{"formula": "Ca4GeP4", "sg": "P42/nmc", "case": "temperature: 300 K", "xc": "DFT (r2SCAN)", "κph ∥ a [W m⁻¹ K⁻¹]": 4.1, "lattice contribution to the b-axis thermal conductivity [W m⁻¹ K⁻¹]": 4.1, "c-axis phonon thermal conductivity kph [W m⁻¹ K⁻¹]": 3.3}
{"formula": "NbRh2Hg", "sg": "I4/mmm", "case": "-2% biaxial strain in the (001) plane", "xc": "DFT (PBEsol)", "wavenumber of the lowest-lying optical phonon at the Brillouin zone centre (negative if imaginary) [cm⁻¹]": 101.3}
{"formula": "AgScSe2O8", "sg": "C2/m", "xc": "GW (G₀W₀@r2SCAN)", "quasiparticle renormalization factor Z at the VBM": 0.77, "Z factor at the conduction band edge": 0.82}
{"formula": "Nb2HfC2", "sg": "R-3m", "xc": "DFT (PBEsol)", "mean density of states in a window of roughly ±0.2 eV centred on EF [states/eV per atom]": 0.283, "G_Hill [GPa]": 136.1, "E_VRH [GPa]": 343.1, "elastic stiffness constant C11 [GPa]": 447.6, "elastic stiffness constant C12 [GPa]": 122.7, "elastic stiffness constant C13 [GPa]": 138.6}
{"formula": "CaSr2P2", "sg": "Ibam", "xc": "r2SCAN+rVV10", "E_above_hull [meV atom⁻¹]": 49, "atomisation energy per atom [eV atom⁻¹]": 3.90, "mass per unit volume [g/cm3]": 3.09}
{"formula": "ordered In0.25Ga0.5Al0.25As", "sg": "Amm2", "xc": "DFT (r2SCAN)", "calculated smallest valence-to-conduction band gap at the same k-point [eV]": 0.826}
{"formula": "MoW4Nb", "sg": "C2/m", "case": "under an applied pressure of 6 GPa", "xc": "hybrid DFT (HSE06)", "wavenumber of the lowest-lying optical phonon at the Brillouin zone centre (negative if imaginary) [cm⁻¹]": 161.2}
{"formula": "Ga2HgCs4SiTe8", "sg": "Cc", "xc": "DFT (r2SCAN)", "formation energy per atom [eV atom⁻¹]": -0.8}
{"formula": "Cs4ZnSb2", "sg": "R-3m", "xc": "r2SCAN+rVV10 shifted to the HSE06 gap", "calculated E_onset − Eg [eV]": 0.54, "absorption threshold for vertical transitions at α = 10 μm⁻¹ [eV]": 2.37, "direct absorption coefficient at 589 nm [per μm]": 1.3, "ideal solar cell efficiency for a 0.5 μm thick absorber with direct absorption only [%]": 14.9}
{"formula": "OsBr2F2", "sg": "Cmmm", "xc": "hybrid DFT (HSE06)", "calculated Eg [eV]": 2.5}
{"formula": "SrCdCu4O6", "sg": "Pmm2", "xc": "MACE-MPA-0 (machine-learned potential)", "G_Hill [GPa]": 26.65, "E_VRH [GPa]": 71.21, "ω_max(Γ) of the simulation cell [cm⁻¹]": 549.3, "VRH Poisson's ratio": 0.336, "speed of sound (longitudinal, polycrystalline) [km/s]": 4.312, "speed of sound (shear waves, polycrystal) [km/s]": 2.143}
{"formula": "GaZn2AgTe4", "sg": "I-42m", "case": "free holes", "xc": "HSE06 + SOC", "S at carrier concentration 1e+18 cm⁻³ and T = 600 K [μV/K]": 548, "S at carrier concentration 1e+19 cm⁻³ and T = 600 K [μV/K]": 352, "S at carrier concentration 1e+20 cm⁻³ and T = 600 K [μV/K]": 170, "S at carrier concentration 1e+21 cm⁻³ and T = 600 K [μV/K]": 58}
{"formula": "Cr5Ba5O14 (01-11)", "sg": "P-3m1", "case": "Ba-terminated, with O beneath", "xc": "DFT (r2SCAN)", "E_vac − EF [eV]": 2.9}
{"formula": "PbFCl-type NdSF", "case": "Cl atom occupying a S lattice site", "xc": "hybrid DFT (HSE06)", "remark": "further charges may be stable; 4f levels left out", "(+/0) CTL above the VBM [eV]": 2.13, "(+/0) CTL below the CBM [eV]": 0.02}
{"formula": "Ni4Y2GeP3", "sg": "P4mm", "xc": "DFT (r2SCAN)", "modulus of elasticity in shear [GPa]": 83.7, "modulus of elasticity [GPa]": 211, "Poisson's ratio": 0.26, "mass per unit volume [g/cm3]": 6.67, "bulk modulus B [GPa]": 148, "universal anisotropic index": 0.24}
{"formula": "HgLiCsF6", "sg": "P312", "xc": "PET-MAD-S 1.6 (machine-learned potential)", "wavenumber of the lowest-lying optical phonon at the Brillouin zone centre (negative if imaginary) [cm⁻¹]": 52.02}
{"formula": "M-type TaYO4", "xc": "DFT (r2SCAN)", "elastic constant C44 [GPa]": 66.2, "elastic constant C55 [GPa]": 95.7, "elastic constant C66 [GPa]": 67.3, "elastic constant C15 [GPa]": 10.9, "elastic constant C25 [GPa]": -6.4, "elastic constant C35 [GPa]": -23.3}
{"formula": "AgRh2Mg8", "sg": "C2/m", "xc": "DFT (r2SCAN)", "elastic constant C11 [GPa]": 107, "elastic constant C12 [GPa]": 48.6, "elastic constant C13 [GPa]": 28.6, "elastic constant C22 [GPa]": 105, "elastic constant C23 [GPa]": 43.7, "elastic constant C33 [GPa]": 119}
{"formula": "TiAg3Zn4", "sg": "P4/mmm", "xc": "DFT (r2SCAN)", "d ln μ/d ln V of the magnetic moment μ": 0.88, "bulk modulus B [GPa]": 108}
{"formula": "ordered Hf0.25Zr0.25Ti0.5Se0.5Te1.5", "sg": "Pm", "case": "periodic 2/2 multilayer", "xc": "r2SCAN+D3(BJ)", "mass per unit volume [g/cm3]": 6.434, "mean nearest-neighbour distance [Å]": 2.695, "lattice parameter a [Å]": 6.611, "cell parameter along the b axis [Å]": 3.818, "lattice parameter c [Å]": 26.36, "∠(a, c) of the conventional cell [degrees]": 90.06}
{"formula": "Y6SiTe3S2", "sg": "C2/m", "xc": "r2SCAN+rVV10", "interband contribution to ε2 at 0.5 eV": 32, "interband contribution to ε2 at 0.75 eV": 17, "interband contribution to ε2 at 1 eV": 5.6, "interband contribution to ε2 at 1.25 eV": 3.1, "interband contribution to ε2 at 1.5 eV": 5.9, "interband contribution to ε2 at 2 eV": 8.6}
{"formula": "TiTe5", "sg": "P2/m", "xc": "r2SCAN+rVV10", "sliding energy barrier [meV Å⁻²]": 2.30, "barrier height for layer gliding (at the higher-barrier gap where there are two) [meV Å⁻²]": 2.30}
{"formula": "F-43m TiNiSn (100)/C2/m Al2O3 (100) heterostructure", "xc": "r2SCAN+rVV10 with HSE06 band edges", "valence band offset Ev(TiNiSn) − Ev(Al2O3) [eV]": 3.97, "conduction band offset Ec(TiNiSn) − Ec(Al2O3) [eV]": -2.07}
{"formula": "Cu7La8O19", "sg": "C2/c", "xc": "r2SCAN+U", "NN Cu–O separation [Å]": 1.88, "NN La–O separation [Å]": 2.35}
{"formula": "a-(Ta2O5)0.389(TiO2)0.611", "xc": "DFT (r2SCAN)", "remark": "a learned potential made the glass", "low-frequency dielectric constant": 22.828}
{"formula": "Ca2Cs3Br7", "sg": "I4/mmm", "xc": "r2SCAN+rVV10", "me* in the ab plane [m_0]": 0.39, "conduction-band effective mass along c [m_0]": 0.45}
{"formula": "BaTe3", "sg": "P-421m", "xc": "GW (G₀W₀@r2SCAN)", "calculated Eg [eV]": 1.7}
{"formula": "Li2YInBr6", "sg": "R3", "xc": "r2SCAN+rVV10", "average QTAIM atomic volume of Li [Å³]": 4.0, "average QTAIM atomic volume of Y [Å³]": 15.1, "average QTAIM atomic volume of In [Å³]": 30.7, "average QTAIM atomic volume of Br [Å³]": 38.7}
{"formula": "AgNiCoO4", "sg": "P2/c", "xc": "Boltzmann equation in the hybrid HSE06", "κC/(κP + κC) at 300 K (phonon BTE, HSE06) [%]": 1.00, "ratio of the largest to the smallest principal lattice thermal conductivity at 300 K calculated with the HSE06 hybrid functional": 3.5, "phonon thermal conductivity κph at 300 K in the direction of poorest heat conduction, calculated with HSE06 [W m⁻¹ K⁻¹]": 18.3, "mean relative phonon linewidth at 300 K (HSE06) [%]": 1.2, "average κL at 300 K (HSE06, BTE) [W m⁻¹ K⁻¹]": 45.74}
{"formula": "delafossite CuScO2", "sg": "R-3m", "xc": "HISS", "wavenumber of the lowest-lying optical phonon at the Brillouin zone centre (negative if imaginary) [cm⁻¹]": 143.2}
{"formula": "ZnSr2N2", "sg": "I4/mmm", "xc": "DFT (r2SCAN)", "Vzz at the Sr nucleus [×10²¹ V/m²]": 9.81, "asymmetry parameter of the electric field gradient at Sr": 0.00, "Sr quadrupolar coupling constant CQ (absolute value) [MHz]": 72.4, "highest Sr NQR frequency [MHz]": 12.1, "Vzz at the Zn nucleus [×10²¹ V/m²]": -20.7, "asymmetry parameter of the electric field gradient at Zn": 0.00}
{"formula": "Na3BN2", "sg": "P21/c", "xc": "DFT (r2SCAN)", "Na RMS displacement per axis at 298 K [Å]": 0.119, "B RMS displacement per axis at 298 K [Å]": 0.094, "N RMS displacement per axis at 298 K [Å]": 0.110}